First-principles data

[r2SCAN] orthorhombic AsNbNi in Pnma, orthorhombic: number of 4d electrons per niobium atom in filled states = 4.4, niobium 4d band centre (filled states only, Fermi level at zero) = -3.05 eV, number of 3d electrons per nickel atom in filled states = 8.9, nickel 3d band centre (filled states only, Fermi level at zero) = -2.55 eV, number of 4s electrons per arsenic atom in filled states = 1.5, arsenic 4s band centre (filled states only, Fermi level at zero) = -13.10 eV
[PET-OMat-S (machine-learned potential)] cubic Ag3Te4V in P-43m, cubic, -2% biaxial strain in the (110) plane: lowest zone-center optical phonon frequency (negative if imaginary) = 33.98 1/cm
[r2SCAN] IrF3 in R-3c: Ir c-axis RMS displacement at 298 K = 0.071 Å, root-mean-square displacement of iridium perpendicular to the c axis at 298 K = 0.074 Å, F c-axis RMS displacement at 298 K = 0.113 Å, root-mean-square displacement of fluorine perpendicular to the c axis at 298 K = 0.099 Å
[r2SCAN] orthorhombic IrVZr in Imma, orthorhombic: interband ε2 at 3 eV = 20, interband ε2 at 5 eV = 13
[LDA (VWN)] rhombohedral Al2CO (aluminium monoxycarbide) in R-3m, rhombohedral: calculated band-gap energy = 0.7 eV
[GW (G₀W₀@r2SCAN)] tetragonal BeHgSe2 in I-42d, tetragonal: calculated minimum direct band gap = 2.08 eV, VBM quasiparticle weight Z = 0.77, quasiparticle weight at the conduction band minimum = 0.80, calculated band gap including spin-orbit coupling = 2.00 eV, calculated lowest direct bandgap including spin-orbit interaction = 2.00 eV
[HSE06 with spin–orbit coupling] Na2AgAs in Cmcm: ratio of electrical conductivity to relaxation time at 600 K without doping = 5.2e-05 ×10¹⁸ per Ω m s, ratio of electrical conductivity to relaxation time at 900 K without doping = 0.0057 ×10¹⁸ per Ω m s
[r2SCAN] YNbCo in R-3m: atomic volume = 22 Å³/atom
[r2SCAN] triclinic Al3Mo4O20U in P-1, triclinic (remark: the magnetic order is undecided): net magnetic moment μ = 0.0 Bohr magnetons per atom
[r2SCAN+rVV10] tetragonal Bi2Ca2SSr2 in I4/mmm, tetragonal: E_hull = 0.0 meV per atom, E_coh = 3.86 eV per atom, density = 4.99 g/cm^3, ΔHf (incl. SOC) = -1.479 eV per atom
[optB86b-vdW] CuNi2Si in I4/mcm, on the lattice of PtNi2Si: calculated band-gap energy = 0.0 eV
[r2SCAN+U] ZnNi3O7 in R-3, at 600 K: intragrain lattice thermal conductivity along a for a grain size of 100 nm = 11 W m⁻¹ K⁻¹, phonon thermal conductivity in the b direction inside one 100 nm grain = 11 W m⁻¹ K⁻¹, κL ∥ c (within one 100 nm grain) = 2.1 W m⁻¹ K⁻¹
[r2SCAN with spin–orbit coupling] trigonal Ca3Cu2P4Zn2 in P-3m1, trigonal, holes (remark: The undoped crystal's own electrons and holes change the coefficient by 10 μV/K or more up to 10¹⁸ per cm³ at 300 K, up to 10¹⁹ at 600 K and up to 10²⁰ at 900 K, and the second set's often at heavier doping and lower temperature too. Those values hang on the gap, and on giving electrons and holes the same relaxation time. r2SCAN usually makes a gap too narrow. HSE06 gives these bands a gap of 0.64 eV): Seebeck coefficient at 900 K and a carrier concentration of 1e+18 cm⁻³ = 68 μV K⁻¹, Seebeck coefficient at 900 K and a carrier concentration of 1e+19 cm⁻³ = 85 μV K⁻¹, Seebeck coefficient at 900 K and a carrier concentration of 1e+20 cm⁻³ = 134 μV K⁻¹
[HSE06] trigonal LaMnO6Sb in P312, trigonal: electronic part of the relative permittivity (εel) = 4.28, refr. index = 2.07, birefringence magnitude = 0.187, sub-bandgap reflectance = 0.121, electronic contribution to the polarizability = 14.8 Å³ per formula unit
[r2SCAN] hexagonal Cu2Yb in P63/mmc, hexagonal: Yb 5d partial density of states at the Fermi level per eV per Yb atom = 0.67, Yb 4f partial density of states at the Fermi level per eV per Yb atom = 0.61, Cu 3d partial density of states at the Fermi level per eV per Cu atom = 0.13
[PBEsol] cubic AlCaHfIr in F-43m, cubic: lowest zone-center optical phonon frequency (negative if imaginary) = 128.0 1/cm
[r2SCAN] monoclinic La2NaO6Ru in P21/c, monoclinic, at 300 K: cutoff frequency for 50% of the phonon heat transport = 47 1/cm, cutoff frequency for 90% of the phonon heat transport = 120 1/cm
[r2SCAN] ceria (ceric oxide), +1.5% shear strain between [001] and [110]: static relative permittivity = 28; vs experiment: unstrained CeO2 (Fm-3m): static permittivity 21.2 (293 K, at 0.5 to 1.5 MHz)
[r2SCAN] orthorhombic B4GdV in Pbam, orthorhombic: net magnetic moment μ = 1.2 Bohr magnetons per atom
[r2SCAN] tetragonal Au (gold) in I4/mmm, tetragonal: Au 5d partial density of states at the Fermi level per eV per Au atom = 0.085
[r2SCAN] cubic Ce3Ga in Pm-3m, cubic, (111) surface, Ce3Ga termination above Ce3Ga: on-site magnetic moment μ of the outermost Ce atoms = 0.97 μB
[r2SCAN with spin–orbit coupling] orthorhombic Co5P2Zr in Immm, orthorhombic: orbital magnetic moment of zirconium with spins along c = -0.001 μB
[r2SCAN] Sr3VO4N in P21/c: bulk modulus = 59 GPa
[r2SCAN+rVV10] a-Hf0.56Y0.34Ta0.1O1.88 (remark: a learned potential made the glass): average BEC of Hf = 4.88 e, average BEC of O = -2.47 e, average BEC of Ta = 5.68 e, average BEC of Y = 3.93 e